1. Rb2InBiBr6 (R3): HSE06 conventional cell volume (hexagonal axes, 30 atoms) 1242 Å³
2. Ba2IrAl (R3m, No. 160): HSE06 conventional cell volume (hexagonal axes, Z = 3) 448.0 Å³
3. anti-ThCr2Si2-type Er2BiO2: MACE-MPA-0 (machine-learned potential) conventional cell volume (10 atoms) 204.5 Å³
4. PtTe2 (R-3m, No. 166): r2SCAN+rVV10 conventional cell volume (hexagonal axes) 244.2 Å³, number of formula units Z 3, volume per atom 27.13 Å³
5. hexagonal LiIO3: RPBE conventional cell volume (10 atoms) 160.4 Å³
6. Cs2CuVO5 (P21/m, No. 11): r2SCAN+U conventional cell volume 364.0 Å³, number of formula units Z 2, volume per atom 20.22 Å³
7. GeC (Cm, No. 8): PET-OMAD-S (machine-learned potential) conventional cell volume 197.0 Å³, number of atoms in the cell 16
8. MnCo (Pm-3m): PBEsol conventional cell volume (2 atoms) 22.16 Å³
9. NaCl-type UN: AM05 conventional cell volume 110.3 Å³, number of atoms in the cell 8, volume per atom 13.79 Å³
10. Ba2TeS (P4/mmm, No. 123): PET-OMAD-S (machine-learned potential) conventional cell volume (4 atoms) 149.0 Å³, volume per atom 37.25 Å³
11. YAl2Ge2 (P-3m1): r2SCAN conventional cell volume 103.3 Å³, number of formula units Z 1, volume per atom 20.66 Å³
12. GdNbO4 (Cmmm): MACE-MPA-0 (machine-learned potential) conventional cell volume (12 atoms) 168.8 Å³
13. Rb2PbTa2O7 (I4/mmm, No. 139): r2SCAN conventional cell volume (24 atoms) 363.8 Å³
14. CuZnGa2 (P4/mmm): r2SCAN conventional cell volume (4 atoms) 58.52 Å³
15. Ba2Fe4OS5 (P21, No. 4): r2SCAN conventional cell volume 535.2 Å³, number of formula units Z 2, volume per atom 22.30 Å³
16. PtPd2Bi3 (R-3c, No. 167): PBEsol conventional cell volume (hexagonal axes, 36 atoms) 802.1 Å³
17. InLi7O4 (C2/m): PBE conventional cell volume 315.6 Å³, number of formula units Z 2
18. Rb4NaPu3O12 (C2/m, No. 12): r2SCAN+U conventional cell volume (40 atoms) 645.2 Å³
19. In4Al2P3As3 (Cm, No. 8): PBE conventional cell volume 621.4 Å³, number of atoms in the cell 24
20. Ti5Zr (Amm2): r2SCAN conventional cell volume (12 atoms) 220.7 Å³
21. La4Zn4Mg3In (Pm, No. 6): PET-OMat-S (machine-learned potential) conventional cell volume (Z = 1) 307.4 Å³, volume per atom 25.61 Å³
22. Rb3Cd2MnCl9 (P-3m1, No. 164): r2SCAN+U+rVV10 conventional cell volume (15 atoms) 404.2 Å³
23. Cd3MnO4 (Pm-3m): MACE-MPA-0 (machine-learned potential) conventional cell volume 105.2 Å³, number of formula units Z 1, volume per atom 13.16 Å³
24. Hf2TiSiO8 (P2/m, No. 10): MACE-MPA-0 (machine-learned potential) conventional cell volume 131.7 Å³, number of atoms in the cell 12
25. FeCoRh4 (P4/mmm, No. 123): r2SCAN conventional cell volume (6 atoms) 78.90 Å³
26. Au2SnS3 (Cc, No. 9): HSE06 conventional cell volume (Z = 4) 639.4 Å³, volume per atom 26.64 Å³
27. ZnHgSe2 (P-4m2, No. 115): PET-OMAD-S (machine-learned potential) conventional cell volume 101.5 Å³, number of formula units Z 1, volume per atom 25.37 Å³
28. LiGa3 (Pm-3m, No. 221): LDA conventional cell volume 60.61 Å³, number of formula units Z 1
29. Cs2Se (P4/mmm): rev-vdW-DF2 conventional cell volume 590.2 Å³, number of formula units Z 4
30. In5AlAs3Bi3 (P3m1): PET-MAD-S 1.6 (machine-learned potential) conventional cell volume (Z = 1) 386.0 Å³
31. rock-salt CaSe (Fm-3m): SevenNet-l3i5 (machine-learned potential) conventional cell volume 212.5 Å³, number of formula units Z 4, volume per atom 26.56 Å³
32. Ca2PN3 (Cmce, No. 64): r2SCAN+D3(BJ) conventional cell volume 592.3 Å³, number of formula units Z 8